Simulation summary

* BaAu4Sb2 (space group R-3m): BEEF-vdW (remark: doubtful: it includes the strain energy of another functional's geometry) formation energy per atom -0.34 eV/atom
* Gd<sub>2</sub>NBr<sub>2</sub> (space group P-3m1, trigonal): r²SCAN+rVV10 formation energy per atom -1.94 eV/atom
* W<sub>3</sub>Ta<sub>2</sub>TiAl<sub>2</sub> (space group Pm, monoclinic): DFT-r2SCAN formation energy per atom -0.14 eV/atom
* CaHfIr<sub>2</sub>Al (space group I-4m2, tetragonal): DFT-HSE06 formation energy per atom -0.83 eV/atom